DFT results

r2SCAN predicts that Hf2(CN2)N2 in #164 has a bulk modulus of 179 GPa.
r2SCAN gives Tb2MgS4 in #36 a density of 5.11 g/cm³ and an energy above competing phases of 18 meV/atom. When Tb2MgS4 (MnY2S4 type) is measured, the density is 5.15 g/cm³ (X-ray).
r2SCAN predicts that Rb3SrPb2F9 in #164 has an electron mass (in the ab plane) of 0.84 m_e and an electron mass (along c) of 1.4 m_e.
PBEsol gives CsLi2As in #166 a lowest optical phonon at the zone centre (negative if imaginary) of 32.24 cm⁻¹, a mean lattice thermal conductivity at 300 K of 1.715 W/(m K), a lattice thermal conductivity across the c axis at 300 K of 2.274 W/(m K), a lattice thermal conductivity along the c axis at 300 K of 0.597 W/(m K) and a mean lattice thermal conductivity at 300 K with a single isotope of each element of 1.732 W/(m K).
r2SCAN shifted to the HSE06 gap+SOC gives Bi2CuInSe5 in #36 a calculated onset above band gap of 0.31 eV, an onset of direct absorption at 10 per μm of 1.47 eV, a direct absorption at 589 nm of 38 per μm and an efficiency of an ideal solar cell 0.5 μm thick by direct absorption of 18.9 %.
r2SCAN gives RbLuCuS3 in #63 a nearest neighbours (Cu–S) of 2.28 Å, a nearest neighbours (Lu–S) of 2.67 Å and a nearest neighbours (Rb–S) of 3.40 Å.
r2SCAN predicts that Y(SO4)(OH) in P21/c has an elastic constant (C46) of -7.2 GPa.
r2SCAN gives Mg3CdO4 in Pmmm a shear modulus of 98.0 GPa, a Young's modulus of 244 GPa, a Poisson ratio of 0.25, a density of 4.98 g/cm³, a hydrostatic bulk modulus of 160 GPa and a universal anisotropy index of 0.15.
r2SCAN gives ScIrGa5 in #123 an absorption of a small sphere in water (400 to 700 nm) of 15 μm²/μm³ and an absorption of a small sphere in water (700 to 1350 nm) of 5.4 μm²/μm³.
r2SCAN+U gives Cr2P2O7 (chromium(II) diphosphate) in #12 a hole mass (at 3° from [10−1]) of 1.7 m_e, a hole mass (along b) of 8.8 m_e and a hole mass (at 24° from the normal to the ab plane) of 21 m_e.
PBEsol predicts that orthorhombic tridymite (SiO2) in C2221 (-1% uniaxial strain along [100]) has a mean electron effective mass of 0.55 m_e. Experiment gives SiO2 (amorphous) an electron mass of 0.5 m_e (film, tunnelling effective mass, thermally grown thin oxide, Fowler-Nordheim tunnelling).
r2SCAN+rVV10 predicts that AlOF (aluminum oxyfluoride) in #59 has a mean Bader charge (Al) of 2.61 e, a mean Bader charge (O) of -1.71 e and a mean Bader charge (F) of -0.90 e.
r2SCAN+rVV10 gives NaO(10-10) (P-62m) grown on CuInS2(110) (I-42d) a work of separation of 0.988 J/m², a shortest distance across of 2.18 Å and an interface dipole of -2.39 eV.
r2SCAN predicts that CaMg2MnS4 in #139 has an electron mass (in the ab plane) of 0.61 m_e and an electron mass (along c) of 1.1 m_e.
HSE06+SOC gives SrAu2SnS4 in I222 a undoped Seebeck coefficient with scattering by density of states (900 K) of -344 μV/K.
r2SCAN predicts that Mg2Pd2Zn in #71 has a lowest optical phonon at the zone centre (negative if imaginary) of 65.20 cm⁻¹.
r2SCAN predicts that Y3Co2In in #123 has a mean interband ε2 from 800 to 2500 nm of 18.
r2SCAN predicts that Ir2InB in #44 has a shear modulus of 87.4 GPa, a Young's modulus of 232 GPa, a Poisson ratio of 0.33, a density of 14.9 g/cm³, a hydrostatic bulk modulus of 224 GPa and a universal anisotropy index of 1.1.
r2SCAN+rVV10 gives 1T-HfSe2 in P-3m1 an energy above hull of 0.0 meV/atom, a cohesive energy of 5.58 eV/atom, a density of 7.38 g/cm³ and a formation energy with spin-orbit coupling of -1.544 eV/atom. When it is measured, the density is 7.46 g/cm³.
r2SCAN+rVV10 predicts that Ba4In2Te2S5 in #127 has a gap slope with pressure of -14.9 meV/GPa, a calculated gap slope with log volume of 0.57 eV, a calculated least direct gap slope with log volume of 0.70 eV and a hydrostatic bulk modulus of 38.5 GPa.
RPBE gives ZrTaN in P4/nmm (compare: mixture) a volume in RPBE of 14.84 Å³ per atom and a formation energy in RPBE of -1.012 eV per atom.
r2SCAN predicts that RbCuO in #139 (calculated at 300 K) has a lattice thermal conductivity of 2.0 W/(m K), an isotopically pure lattice thermal conductivity of 2.0 W/(m K), a lattice thermal conductivity in 100 nm grains of 1.5 W/(m K), a lattice thermal diffusivity of 1.2 mm²/s, an isochoric heat capacity of 1.66 MJ/(m³ K) and a heat capacity weighted anharmonic linewidth percent of frequency of 3.8.
r2SCAN+SOC gives Hf2TiIn3 in #65 an orbital moments (spins along b, Ti) of -0.050 μB.
r2SCAN predicts that CaScFe2Si2C in Cm has a log moment slope with log volume of 5.98 and a hydrostatic bulk modulus of 96.6 GPa.
r2SCAN gives LaYPd4Si4 in #123 a nearest neighbours (Si–Si) of 2.33 Å, a nearest neighbours (Pd–Si) of 2.45 Å, a nearest neighbours (Y–Si) of 3.20 Å and a nearest neighbours (La–Si) of 3.22 Å.
r2SCAN+rVV10 predicts that Li5Sc2TaSb16O32 in #21 has a formation energy of -1.9 eV/atom.
r2SCAN+rVV10 gives Ba2LaGaTe5 in #2 an electrons per atom (filled shells, Ba 5p) of 6.0, a band centre from the valence band top (filled shells, Ba 5p) of -13.14 eV, an electrons per atom (filled shells, La 5d) of 1.8, an electrons per atom (filled shells, La 4f) of 0.2, a band centre from the valence band top (filled shells, La 4f) of -1.02 eV and an electrons per atom (filled shells, Ga 4s) of 1.1.
r2SCAN gives MgGa2 in #194 a permittivity at 633 nm (ε1) of 19 and a permittivity at 633 nm (ε2) of 85.
MACE-MPA-0 (machine-learned potential) predicts that a neutral Al vacancy (next to 4 Pt and 3 Ru) in Ru3Pt4NiAl4 in Cm (36-atom cell, from the pure elements) has a formation energy of 3.0 eV.
r2SCAN gives Sc2PdB6 in #55 a bulk modulus of 204 GPa.
HSE06+D3 predicts that ordered Al0.5Ga0.5S in #8 (cell parameters taken from AlGaSe2) has a mean distance to the nearest neighbour of 2.351 Å and a mean distance from the S site to its 3 nearest neighbours of 2.378 Å.
r2SCAN+rVV10 gives K2TiSeS2 in #63 a hole mass (along c) of 0.45 m_e, a hole mass (along b) of 0.61 m_e and a hole mass (along a) of 10 m_e.